compound  symmetry  case  theory  result
chalcopyrite As₂BeSi(110) surface  -  -  r²SCAN+rVV10  surface ionization energy 5.45 eV
MgZn3O4  Pmn21  (010) surface  r²SCAN  surface ionization energy 6.18 eV
C6H8KN5O2  C2/c  (100) surface, ending in H over H and H, from the bulk band edges  r²SCAN+rVV10  surface ionization energy 5.97 eV
IrPS₃Se  C2/m  free-standing 2D crystal, layer count 1  r²SCAN+D3(BJ)  surface ionization energy 5.92 eV
In2Ga2S3Se3  C2  (100) surface, 14.3 Å film  r²SCAN  surface ionization energy 6.04 eV
Nb₂Se₄Si(001) surface  P2₁/c  terminated by 2 Se, with Nb₂Si beneath, from the bulk band edges  HSE06  surface ionization energy 4.87 eV
AlH₅Mg(102̄) surface  P2₁/c  -  r²SCAN  surface ionization energy 5.49 eV
InPSi₂(010) surface  Pmn2₁  -  r²SCAN  surface ionization energy 4.75 eV
BaO₆V₂(001) surface  C222  -  r²SCAN  surface ionization energy 5.56 eV
C₂H₁₀CdCl₄N₂(001) surface  P2₁/c  HCl-terminated, with H beneath, from the bulk band edges  HSE06  surface ionization energy 7.64 eV
Cu₃Sb₄Y₃(100) surface  I4̄3d  terminated by a half-occupied layer of Y₂Cu₂, with 2 Sb beneath, from the bulk band edges  HSE06  surface ionization energy 4.09 eV
La₂O₉Si₃(101̄1) surface  P6₃/m  SiO-terminated, with O beneath, from the bulk band edges  r²SCAN  surface ionization energy 6.67 eV
cubic Ag₂O(111) surface  -  -  r²SCAN  surface ionization energy 5.27 eV
BaIn₂S₂Te₂(011) surface  Cccm  Te-terminated, with S beneath, from the bulk band edges  HSE06  surface ionization energy 6.23 eV
BaO₃Pd₂(001) surface  I4₁/amd  terminated by a half-occupied layer of Pd, with BaO₃ beneath, from the bulk band edges  HSE06  surface ionization energy 4.59 eV
FrO₂Y(112̄0) surface  P6₃/mmc  thickness t = 8.9 Å  r²SCAN+D3(BJ)  surface ionization energy 2.77 eV
Ba₅Nb₂O₁₀(110) surface  Cmc2₁  terminated by a half-occupied layer of Ba₄O₂, with O beneath, from the bulk band edges  r²SCAN  surface ionization energy 4.14 eV
Sb2S3  -  sheet  LDA  ionization potential 5.62 eV
LiBiS2  R-3m  (10-14) surface  r²SCAN  surface ionization energy 4.99 eV
double perovskite Ba₂NaO₆Re(100) surface  -  O-terminated, with 2 Ba beneath, from the bulk band edges  r²SCAN  surface ionization energy 5.03 eV
CaNiP2O7  P-1  (001) surface, ending in half a plane of O over half a plane of O and Ca, from the bulk band edges  HSE06  surface ionization energy 9.30 eV
alpha-MnSe  Fm-3m  (311) surface, ending in half a plane of Se over Mn, from the bulk band edges  r²SCAN  surface ionization energy 5.21 eV
SV(213̄0) surface  P6₃/mmc  S-terminated, with 2 V, S and S beneath, from the bulk band edges  HSE06  surface ionization energy 5.41 eV
stannite Ag₂CdGeSe₄(001) surface  -  -  r²SCAN  surface ionization energy 5.24 eV
AlFeLa₃S₇(112̄0) surface  P6₃  La-terminated, with La beneath, from the bulk band edges  r²SCAN  surface ionization energy 3.43 eV
Al₂Ga₃InN₆(101̄0) surface  P31m  thickness t = 4.8 Å  PBEsol  surface ionization energy 5.73 eV
O₁₃Sr₂Ti₆(001) surface  C2/m  terminated by Sr (out of SrTi), with O beneath, from the bulk band edges  r²SCAN+U  surface ionization energy 2.74 eV
CdHgZn3Te5  R3m  (11-20) surface, 4.4 Å film  HSE06  surface ionization energy 5.82 eV
cubic AsB(110) surface  F4̄3m  -  r²SCAN+rVV10  surface ionization energy 5.30 eV
HfO₆Si₂(100) surface  C2/c  terminated by 2 O, with Si and O beneath, from the bulk band edges  r²SCAN  surface ionization energy 8.77 eV
GeP  P3̄m1  free-standing 2D crystal, number of layers: 2  rev-vdW-DF2  surface ionization energy 5.16 eV
Cd₂HgSeTe₂(010) surface  Cm  thickness t = 4.5 Å  N12-SX  surface ionization energy 5.61 eV